First-principles data

formula & symmetry & case & method & result \\
\hline
Mo$_2$AsP & Pmm2 & superlattice period 1 + 1 & PBEsol+DMFT & γ 4.632 mJ/(mol K²) \\
Pd$_3$NiTiZr$_2$As$_4$ & Pm & - & r²SCAN & energy above hull (E$_{hull}$) 26 meV atom⁻¹; cohesive energy (E$_{coh}$) 4.89 eV per atom; electronic DOS g(E$_F$) 0.16 per eV per atom; band value of the electronic specific heat coefficient 4.2 mJ/(mol K²); ρ$_{calc}$ 7.92 g/cm³ \\
MgSr$_2$Ba$_2$ & I4/mmm & - & r²SCAN & energy above hull (E$_{hull}$) 21 meV atom⁻¹; cohesive energy (E$_{coh}$) 1.90 eV per atom; electronic DOS g(E$_F$) 0.88 per eV per atom; band value of the electronic specific heat coefficient 10.35 mJ/(mol K²); ρ$_{calc}$ 2.94 g/cm³ \\
Ga$_7$Cu$_5$Ca & Imm2 & - & r²SCAN & energy above hull (E$_{hull}$) 19 meV atom⁻¹; cohesive energy (E$_{coh}$) 3.41 eV per atom; electronic DOS g(E$_F$) 0.27 per eV per atom; band value of the electronic specific heat coefficient 8.2 mJ/(mol K²); ρ$_{calc}$ 7.29 g/cm³ \\
AgSi$_{23}$ & Pm-3n & - & r²SCAN & energy above hull (E$_{hull}$) 136 meV atom⁻¹; cohesive energy (E$_{coh}$) 4.46 eV per atom; electronic DOS g(E$_F$) 0.11 per eV per atom; band value of the electronic specific heat coefficient 6.0 mJ/(mol K²); ρ$_{calc}$ 2.37 g/cm³ \\
Co3Ni2Ir3 & C2/m & - & r²SCAN & energy above hull (E$_{hull}$) 84 meV atom⁻¹; cohesive energy (E$_{coh}$) 5.54 eV per atom; electronic DOS g(E$_F$) 1.13 per eV per atom; band value of the electronic specific heat coefficient 21.28 mJ/(mol K²); ρ$_{calc}$ 14.7 g/cm³; heat of formation with spin-orbit effects included 0.060 eV per atom \\
La$_2$As & I4/mmm & - & r²SCAN+rVV10 & energy above hull (E$_{hull}$) 38 meV atom⁻¹; cohesive energy (E$_{coh}$) 5.03 eV per atom; electronic DOS g(E$_F$) 0.78 per eV per atom; band value of the electronic specific heat coefficient 5.49 mJ/(mol K²); ρ$_{calc}$ 6.84 g/cm³ \\
Y2NiAu & P21/m & - & r²SCAN & energy above hull (E$_{hull}$) 22 meV atom⁻¹; cohesive energy (E$_{coh}$) 4.72 eV per atom; electronic DOS g(E$_F$) 0.61 per eV per atom; band value of the electronic specific heat coefficient 5.72 mJ/(mol K²); ρ$_{calc}$ 8.17 g/cm³; heat of formation with spin-orbit effects included -0.668 eV per atom \\
BiTi$_2$Sb$_3$ & Fmm2 & -0.5% biaxial strain parallel to (001) & PBEsol+DMFT & γ 4.638 mJ/(mol K²) \\
C16H6O10Ti2 & I4122 & - & r²SCAN+rVV10 & isochoric molar heat capacity at 50 K 58 J/(mol K); isochoric molar heat capacity at 100 K 143 J/(mol K); isochoric molar heat capacity at 200 K 275 J/(mol K); isochoric molar heat capacity at 298 K 381 J/(mol K); isochoric molar heat capacity at 600 K 595 J/(mol K); isochoric molar heat capacity at 1000 K 717 J/(mol K) \\
Ni$_2$CaP$_4$ & Fddd & - & PBEsol+DMFT at 600 K with a fixed double counting & spectral weight on magnetic ions normalised to the total at the poorer edge of the DMFT energy gap, assigned 0 if there is no gap or a broad band sets it 0.00 %; electronic heat capacity coefficient by DMFT 6.58 mJ/(mol K²) \\
Ca2IrCuAl4 & Amm2 & - & r²SCAN & energy above hull (E$_{hull}$) 17 meV atom⁻¹; cohesive energy (E$_{coh}$) 4.26 eV per atom; electronic DOS g(E$_F$) 0.38 per eV per atom; band value of the electronic specific heat coefficient 7.28 mJ/(mol K²); ρ$_{calc}$ 4.72 g/cm³; heat of formation with spin-orbit effects included -0.566 eV per atom \\
Au$_2$CoMg$_3$ & P4/mmm & - & PBEsol+DMFT & γ 8.754 mJ/(mol K²) \\
VYOSe$_2$ & C2/m & - & r²SCAN & S$_{vib}$(50 K) 13.0 J/(mol K); S$_{vib}$(100 K) 46.5 J/(mol K); S$_{vib}$(200 K) 105.5 J/(mol K); S$_{vib}$(298 K) 148.5 J/(mol K); S$_{vib}$(600 K) 230.5 J/(mol K); S$_{vib}$(1000 K) 293.5 J/(mol K) \\
NiGe (nickel monogermanide) & C2/m & - & r²SCAN & energy above hull (E$_{hull}$) 42 meV atom⁻¹; cohesive energy (E$_{coh}$) 4.49 eV per atom; electronic DOS g(E$_F$) 0.35 per eV per atom; band value of the electronic specific heat coefficient 1.62 mJ/(mol K²); ρ$_{calc}$ 8.22 g/cm³ \\
Al$_2$Pd$_7$Ba$_3$ & R-3m & - & r²SCAN & energy above hull (E$_{hull}$) 10 meV atom⁻¹; cohesive energy (E$_{coh}$) 4.22 eV per atom; electronic DOS g(E$_F$) 0.36 per eV per atom; band value of the electronic specific heat coefficient 10.1 mJ/(mol K²); ρ$_{calc}$ 8.11 g/cm³ \\